r2SCAN+rVV10 predicts that Ti3Te7 [P21/m] has a unit cell volume of 559.4 Å³ and a number of atoms in the cell of 20. r2SCAN+rVV10 predicts that trigonal Tl2MgNiCl6 [P-3m1] has a unit cell volume of 470.4 Å³ and a number of formula units Z of 2. r2SCAN+rVV10 predicts that monoclinic ordered Sc2Si1.5Ge0.5O7 [Pm] has a unit cell volume (22 atoms) of 248.3 Å³. r²SCAN predicts that monoclinic TaAgPt3 [Cm] has a unit cell volume (Z = 2) of 158.8 Å³. r2SCAN+D4 predicts that trigonal Ga4Se3S [P3m1] has a unit cell volume of 190.8 Å³ and a number of formula units Z of 1. PBEsol+D4 predicts that hexagonal sodium bismuthide [P63/mmc] has a unit cell volume (8 atoms) of 241.0 Å³. PBEsol gives α-molybdenum diboride [P6/mmm] a unit cell volume of 25.84 Å³ and a number of formula units Z of 1. r2SCAN+rVV10 predicts that monoclinic Hg4SiO4 [C2/m] has a unit cell volume of 2429 Å³, a number of atoms in the cell of 144 and a volume per atom of 16.87 Å³.